PET-OMat, harmonic, at constant volume, on a structure that the potential relaxed and DFT didn't gives CaZnUO5 (space group P21/m, monoclinic) a constant-volume heat capacity C_V at 298 K (MLIP, harmonic approximation) of 162.4 J/(mol K).

a learned potential, harmonic, at constant volume, without any electrons' part, on a structure that the potential relaxed and DFT didn't gives FeAl15Sn8O32 (space group P1) a constant-volume heat capacity C_V at 298 K (MLIP, harmonic approximation) of 980 J/(mol K).

PET-OMat, harmonic, at constant volume, on a structure that the potential relaxed and DFT didn't predicts that Ca2MoCu (space group Pmma) has a constant-volume heat capacity C_V at 298 K (MLIP, harmonic approximation) of 96.0 J/(mol K).

a learned potential, harmonic, at constant volume, on a structure that the potential relaxed and DFT didn't gives AlVO4 (aluminum orthovanadate) (space group C2/m, monoclinic) a constant-volume heat capacity C_V at 298 K (MLIP, harmonic approximation) of 100.8 J/(mol K).